BaGaAl (P-6m2); r²SCAN; energy above the convex hull 16 meV atom⁻¹; E$_{coh}$ 3.26 eV atom⁻¹; DOS at the Fermi level 0.46 per eV per atom; γ$_{band}$ 3.30 mJ/(mol K²); density 4.34 g/cm3
orthorhombic Al$_{4}$NiSc (Pmma, No. 51); r²SCAN; energy above the convex hull 93 meV atom⁻¹; E$_{coh}$ 4.31 eV atom⁻¹; DOS at the Fermi level 0.57 per eV per atom; γ$_{band}$ 8.04 mJ/(mol K²); density 3.65 g/cm3
tetragonal Zn$_{4}$Pt$_{2}$Ca (P4$_{2}$/mnm, No. 136); r²SCAN; energy above the convex hull 0.0 meV atom⁻¹; E$_{coh}$ 3.41 eV atom⁻¹; DOS at the Fermi level 0.29 per eV per atom; γ$_{band}$ 4.76 mJ/(mol K²); density 9.69 g/cm3; ΔE$_{f}$ with SOC -0.627 eV atom⁻¹
Mg2Pd2Ga (C2/c); r²SCAN; energy above the convex hull 38 meV atom⁻¹; E$_{coh}$ 3.50 eV atom⁻¹; DOS at the Fermi level 0.31 per eV per atom; γ$_{band}$ 3.65 mJ/(mol K²); density 6.38 g/cm3
Na6InSn2 (R-3m); r²SCAN; energy above the convex hull 19 meV atom⁻¹; E$_{coh}$ 1.93 eV atom⁻¹; DOS at the Fermi level 0.34 per eV per atom; γ$_{band}$ 7.20 mJ/(mol K²); density 3.05 g/cm3; ΔE$_{f}$ with SOC -0.227 eV atom⁻¹
orthorhombic Y$_{3}$LaS$_{4}$ (Cmmm, No. 65); r²SCAN; energy above the convex hull 14 meV atom⁻¹; E$_{coh}$ 5.81 eV atom⁻¹; DOS at the Fermi level 0.46 per eV per atom; γ$_{band}$ 8.64 mJ/(mol K²); density 4.99 g/cm3
LaMnAuGe2 (I-4m2); r²SCAN; energy above the convex hull 0.0 meV atom⁻¹; E$_{coh}$ 4.33 eV atom⁻¹; DOS at the Fermi level 0.36 per eV per atom; γ$_{band}$ 4.20 mJ/(mol K²); density 8.77 g/cm3; ΔE$_{f}$ with SOC -0.674 eV atom⁻¹
tetragonal RhMg$_{4}$ (I4/m, No. 87); r²SCAN; energy above the convex hull 9 meV atom⁻¹; E$_{coh}$ 2.74 eV atom⁻¹; DOS at the Fermi level 0.32 per eV per atom; γ$_{band}$ 3.75 mJ/(mol K²); density 3.51 g/cm3
TiPd8Sb2 (C2/m); r²SCAN; energy above the convex hull 43 meV atom⁻¹; E$_{coh}$ 4.35 eV atom⁻¹; DOS at the Fermi level 0.34 per eV per atom; γ$_{band}$ 8.8 mJ/(mol K²); density 10.58 g/cm3; ΔE$_{f}$ with SOC -0.476 eV atom⁻¹
tetragonal Pd$_{9}$Ti$_{2}$Hf (P4/mmm, No. 123); r²SCAN; energy above the convex hull 12 meV atom⁻¹; E$_{coh}$ 5.11 eV atom⁻¹; DOS at the Fermi level 0.28 per eV per atom; γ$_{band}$ 7.9 mJ/(mol K²); density 11.29 g/cm3; ΔE$_{f}$ with SOC -0.719 eV atom⁻¹
tetragonal AlNi$_{15}$Sb$_{4}$ (P4/mmm, No. 123); r²SCAN; energy above the convex hull 28 meV atom⁻¹; E$_{coh}$ 4.34 eV atom⁻¹; DOS at the Fermi level 0.65 per eV per atom; γ$_{band}$ 30.6 mJ/(mol K²); density 9.46 g/cm3; ΔE$_{f}$ with SOC -0.156 eV atom⁻¹
monoclinic IrPbAg$_{2}$Br$_{8}$ (P2/m, No. 10); r²SCAN+rVV10; energy above the convex hull 25 meV atom⁻¹; E$_{coh}$ 2.93 eV atom⁻¹; DOS at the Fermi level 0.71 per eV per atom; γ$_{band}$ 19.9 mJ/(mol K²); density 6.21 g/cm3; ΔE$_{f}$ with SOC -0.501 eV atom⁻¹